Calculated properties

Task: estimate the r²SCAN+U result for brownmillerite-type La2Co2O5.
Answer: magnetization M 0.00 μB/atom

Q: What does DFT-r2SCAN give for alpha-iron disilicide?
A: The bare Drude plasma energy is 2.76 eV, the minimum unscreened plasma energy over polarizations is 2.59 eV, the solar absorptivity of the opaque material is 57 %, the luminous transmittance T_lum for a 10 nm thin film is 26 % and the average interband contribution to Im(ε) in the 800–2500 nm range is 14.

Task: estimate the DFT-r2SCAN result for the (0 1 0) surface plane of TbAl in Cmcm.
Answer: vacuum work function 2.66 eV

Q: What does PET-OMAD-S (machine-learned potential) give for Ge2ZnS2Te in P3m1?
A: The lowest optical-branch frequency at the BZ center (negative for an imaginary mode) is 44.71 cm-1.